- AuRuSb₆ in C2/m: r2SCAN+rVV10 states at the Fermi level per eV per atom of its element (Ru 4d) 0.62, states at the Fermi level per eV per atom of its element (Au 5d) 0.30, states at the Fermi level per eV per atom of its element (Sb 5s) 0.074, states at the Fermi level per eV per atom of its element (Sb 5p) 0.33